- CuInSi2O6 in R3, #146: LDA electron effective mass 0.36 m₀
- Na2HgTe2 in I4/mmm, #139: r2SCAN+D3(BJ) electron effective mass 0.28 m₀
- C4N5S3Cl3 in P21/m, #11: r2SCAN+rVV10 electron effective mass 3.30 m₀
- Na2PrSmSe4 in P2/m: r2SCAN+rVV10 electron effective mass 0.52 m₀
- KGe3AsP2 in Pmc21: r2SCAN+rVV10 electron effective mass 0.49 m₀
- ScSbS2F2 in Pmn21, #31: rVV10 electron effective mass 1.22 m₀
- C12H6Se6 in C2/c, #15: rVV10 electron effective mass 2.24 m₀
- Cs3TcH8 in I-42m, #121: r²SCAN electron effective mass 0.93 m₀
- MgPb3SnTe5 in R3m, #160: PBEsol (remark: doubtful) electron effective mass 0.17 m₀
- InScB2N4 in P3m1, #156: r²SCAN electron effective mass 0.42 m₀
- RbPd(SO4)2 in P-1, #2: r²SCAN electron effective mass 4.50 m₀
- In3GaSe2S2 in Cm: r2SCAN+rVV10 electron effective mass 0.28 m₀
- Rb3CoO2 in Pnma, #62: r²SCAN electron effective mass 1.60 m₀
- RbPbVBr6 in C2, #5: r2SCAN+U+rVV10 electron effective mass 19.00 m₀
- TlZnInCl6 in P312, #149: r2SCAN+rVV10 electron effective mass 1.60 m₀
- C10H15N3O8 in P1, #1: r2SCAN+D3(BJ) (remark: doubtful) electron effective mass 5.13 m₀
- Ga(NO2)(NO3)4 in C2, #5: r2SCAN+rVV10 electron effective mass 39.00 m₀
- B3N2P in Fmm2, #42: GFN1-xTB (tight binding) electron effective mass 0.96 m₀
- K5Nb(CN)8 in I-4, #82: r²SCAN electron effective mass 3.00 m₀
- potassium hexafluoroarsenate(V) in R-3m, #166: r²SCAN electron effective mass 0.89 m₀
- Ba3SrGe2O6 in P-3m1, #164: r²SCAN electron effective mass 0.77 m₀
- delta-zinc dicyanoaurate(I): r²SCAN electron effective mass 1.50 m₀
- Ni5HfO4(BO3)2 in Pnma, #62: r2SCAN+U electron effective mass 8.30 m₀
- CrHfNbO6 in P42nm, #102: r2SCAN+U electron effective mass 1.50 m₀
- NaSbW2O8 in I-4: MS-B86bl electron effective mass 1.04 m₀
- K2Na2HgAs2 in R-3m, #166: TM electron effective mass 0.23 m₀
- CaHg2TeO6 in R-3, #148: r²SCAN electron effective mass 0.33 m₀
- Na3Ce2AcTe6 in C2/m, #12: r2SCAN+rVV10 electron effective mass 21.00 m₀
- C16H13ClN2S in P-1, #2: r2SCAN+rVV10 electron effective mass 16.00 m₀
- Nb2MoO8 in Cmm2, #35, at 7.5 GPa: GLLB-SC (remark: doubtful: the result may have an error that comes from the set-up or the analysis) electron effective mass 2.47 m₀
- PtInF7 in P21/c: r²SCAN electron effective mass 1.10 m₀
- SrGeSSe in P4/mmm, #123: r²SCAN electron effective mass 0.18 m₀